With DFT (r2SCAN), we obtain for K2TeI4 in I4/mmm a heat of formation of -1.15 eV/atom. With DFT (r2SCAN), we obtain for SmNiGa2 in Cmmm an RMS atomic displacement (Sm, a axis, 298 K) of 0.087 Å, an rms displacement of Sm along the b axis at 298 K of 0.081 Å, a 298 K rms displacement ⟨u_c²⟩^(1/2) of samarium atoms of 0.085 Å, an RMS atomic displacement (Ni, a axis, 298 K) of 0.084 Å, an rms displacement of Ni along the b axis at 298 K of 0.069 Å and a 298 K rms displacement ⟨u_c²⟩^(1/2) of nickel atoms of 0.084 Å. Calculations on amorphous Ge37Sb19Se44 with r2SCAN+rVV10 (remark: a learned potential made the glass) yield an electronic dielectric constant of 13.2 and a total static dielectric constant of 28.4. With DFT (r2SCAN), we obtain for zirconium cobalt boride (ZrCoB4) in Pbam (remark: metallic, and in good metals electrons carry most of the heat) a bulk/shear modulus ratio of 1.39, a v_l of 9.15 km/s, a shear sound velocity of 5.54 km/s, a Debye sound velocity v_D of 6.12 km/s, a Debye temperature θ_D of 886 K and a theoretical minimum κ_L of 2.7 W/m·K. With DFT (r2SCAN), we obtain for HfZr5Ru4 intermetallic in P4/mmm an imaginary dielectric function ε_2 (interband only) at 3 eV of 18 and an imaginary dielectric function ε_2 (interband only) at 5 eV of 12. With SevenNet-0 (machine-learned potential), we obtain for tantalum titanium carbide (TaTiC) in P31m (remark: without LO-TO splitting) a top zone-centre optical mode of 571 cm^-1. With DFT (r2SCAN), we obtain for YRh4ZnAl2 intermetallic in P4/mmm a principal EFG component V_zz at the Y site of 1.57 ×10²¹ V/m², a η of the EFG at Y of 0.00, a principal EFG component V_zz at the Rh site of -3.37 ×10²¹ V/m², a η of the EFG at Rh of 0.03, a principal EFG component V_zz at the Zn site of 0.27 ×10²¹ V/m² and a η of the EFG at Zn of 0.00. With hybrid DFT (HSE06), we obtain for TiPt2Al intermetallic in P4/mmm a density of states N(E) averaged over approximately E_F ± 0.2 eV of 0.349 states/eV per atom, a mean Fermi velocity ⟨v_F⟩ of 5.460 10⁵ m/s, a G_VRH of 88.47 GPa, a VRH Young's modulus of 233.1 GPa, a c11 of 325.8 GPa and a c12 of 127.6 GPa.